1. GaVO4 [Cc]: r2SCAN, of the electrons alone, at long wavelengths linear birefringence 0.069, refractive index 1.787
2. KLa₃Lu₂Ti₂O₁₂ [No. 201]: PBE0, of the electrons alone, at long wavelengths linear birefringence 0.000, refractive index 2.109
3. Sc₂MoO₆ [No. 150]: r2SCANh, of the electrons alone, at long wavelengths linear birefringence 0.084, refractive index 2.235
4. Zn3ZrTi2N6 [Pna21]: r2SCANh, of the electrons alone, at long wavelengths linear birefringence 0.071, refractive index 2.569